HSE run on potassium bismuth titanium oxide (KBiTi2O6) in Pmm2 finished: energy of formation = -2.5 eV/atom
r2SCAN+rVV10 run on AgSb2 in P21/c finished: energy of formation = 0.1 eV/atom
r²SCAN run on intermetallic Ti8MnCu3 in P4/mmm finished: energy of formation = -0.1 eV/atom
r²SCAN run on TlC4O2F2 in P-1 finished: energy of formation = -0.9 eV/atom
r2SCAN+rVV10 run on VTcN4H4 in Pm finished: energy of formation = -0.4 eV/atom
r²SCAN run on CsUBS4 in P21/m finished: energy of formation = -1.4 eV/atom
r2SCAN+rVV10 run on C22H16CuN10O6 in P-1 finished: energy of formation = 0.0 eV/atom
r²SCAN run on Y3RuAl3Ge2 in P-62m finished: energy of formation = -0.9 eV/atom
MACE-MPA-0+D3(BJ) (machine-learned potential) run on Mg2ZnCd3O6 in P1 finished: energy of formation = -1.8 eV/atom
r²SCAN run on intermetallic HfRuPtAl in I-4m2 finished: energy of formation = -1.0 eV/atom
r²SCAN run on sodium silver neptunium sulfide (Na2AgNpS4) in P2/m finished: energy of formation = -1.3 eV/atom
r2SCAN+rVV10 run on titanium germanide (Ti3Ge) in Pm-3m finished: energy of formation = -0.4 eV/atom
r²SCAN run on hafnium manganese germanide (HfMnGe) in P-62m finished: energy of formation = -0.6 eV/atom
r²SCAN run on Sr10Ca2Ga4Al10O32Te in I-4 finished: energy of formation = -3.0 eV/atom
GGA-PBEsol run on HfNbSi2C4 in P3m1 finished: energy of formation = 0.0 eV/atom
r²SCAN run on intermetallic Na3Hg2 in P42/mnm finished: energy of formation = -0.2 eV/atom; vs observed: formation enthalpy = -21.9 kcal/mol (298 K)
r²SCAN run on HfTaPS in Imm2 finished: energy of formation = -1.3 eV/atom
r2SCAN+rVV10 run on barium scandium telluride (BaScTe3) in C2/m finished: energy of formation = -1.5 eV/atom
r²SCAN run on cobalt uranium sulfide (CoUS3) in Pnma finished: energy of formation = -1.3 eV/atom
HSE run on SrGeF in R-3m finished: energy of formation = -2.3 eV/atom
r²SCAN run on intermetallic Pd2Au7 in C2/m finished: energy of formation = -0.1 eV/atom
r²SCAN run on intermetallic CoNi3Be4 in Im-3m finished: energy of formation = -0.4 eV/atom
r2SCAN+D3(BJ) run on NbMoSSe3 in P3m1 finished: energy of formation = -0.9 eV/atom
r²SCAN run on Rb4YNp3O12 in Im-3m finished: energy of formation = -3.0 eV/atom
r2SCAN+rVV10 run on sodium lithium zinc sulfide (NaLiZnS2) in P3m1 finished: energy of formation = -1.3 eV/atom
r²SCAN run on Mg2Zn2STe3 in Pm finished: energy of formation = -0.8 eV/atom
r²SCAN run on barium cobalt antimonide (BaCo4Sb12) in Im-3 finished: energy of formation = -0.2 eV/atom
MS2 run on FeB-type MnB in Pnma finished: energy of formation = -0.4 eV/atom; vs observed: formation enthalpy = -75.3 kJ/mol (orthorhombic, 298.15 K)